formula; space group; theory; result
Ag3In5; Cm; PET-MAD-S 1.6 (machine-learned potential); unit cell volume (16 atoms) 354.1 Å³
tetragonal AgBi2O2Cl3; I4/mmm; r2SCAN+rVV10; unit cell volume (16 atoms) 318.7 Å³
MoCo; P4/mmm; DFT-PBEsol; unit cell volume (Z = 1) 24.99 Å³
CaFe2O4-type BaLa2O4; -; DFT (r2SCAN); unit cell volume (Z = 4) 502.0 Å³